Computed values

crystal & space group & system & method & result \\
\hline
silver indium aluminum selenide (Ag₂InAlSe₄) & I-4, no. 82 & - & r2SCAN & lowest optical phonon at the zone centre (negative if imaginary) 25.39 cm⁻¹ \\
indium tantalum oxide (InTaO₄) & I4₁md, no. 109 & - & r2SCAN & median energy of the optical transitions 7.549 eV \\
Sc-Ru-Sn compound Sc₆Ru₅Sn & Immm, no. 71 & - & r2SCAN & resistivity times mean free path along worst axis 33.9 ×10⁻¹⁶ Ω m² \\
C22H20Mn2N4O12P2 & P-1 & - & r2SCAN+rVV10 & mean Bader basin volume (N) 13.7 Å³; mean Bader basin volume (H) 5.1 Å³; mean Bader basin volume (Mn) 10.3 Å³; mean Bader basin volume (C) 9.9 Å³; mean Bader basin volume (P) 2.9 Å³; mean Bader basin volume (O) 17.2 Å³ \\
quadruple perovskite Cr₄Cu₃YO₁₂ & - & u: 9.0, double counting: following, bands: pbesol, kelvin: 600 & PBEsol+DMFT at 600 K with U = 9 eV, paramagnetic & paramagnet's gap by DMFT 0.0 eV; paramagnet's largest lasting local moment along one axis by DMFT 2.36 μB; largest instantaneous local moment along one axis by DMFT 2.68 μB \\
Zr-Mn-In compound Zr₃Mn₂In₃ & P-62m, no. 189 & - & r2SCAN & states at the Fermi level 0.46 per eV per atom \\
InSnVCl6 & P312 & - & HSE06 & sizes of the largest moments within atomic spheres (V) 1.77 μB \\
YPd5As & P4/mmm & - & r2SCAN with the coupling to phonons & Sommerfeld coefficient γ in r2SCAN, with any correction for spin-orbit coupling 5.75 mJ/(mol K²) \\
Sr-Mg-Pd-Ga compound SrMgPdGa₂ & Imm2, no. 44 & - & r2SCAN & colour CIELAB (L*) 83; colour CIELAB (a*) -4; colour CIELAB (b*) 4; colour CIELAB (C*) 5 \\
Sr2CrTaO6 & I4/m & - & r2SCAN+U & energy above hull 0.0 meV/atom; density 6.82 g/cm³; formation energy with spin-orbit coupling -3.209 eV/atom \\
tin tantalum niobium oxide (SnTaNbO₆) & Cm, no. 8 & holes & r2SCAN + spin-orbit coupling & Seebeck coefficient at 900 K (doping 1e+18 per cm³) 800 μV/K; Seebeck coefficient at 900 K (doping 1e+19 per cm³) 602 μV/K; Seebeck coefficient at 900 K (doping 1e+20 per cm³) 403 μV/K; Seebeck coefficient at 900 K (doping 1e+21 per cm³) 206 μV/K \\
C6H12CaO12Zn & C2/c & - & r2SCAN+rVV10 & gap slope with pressure -6.4 meV/GPa; calculated gap slope with log volume 0.19 eV; calculated least direct gap slope with log volume 0.18 eV; hydrostatic bulk modulus 30.2 GPa \\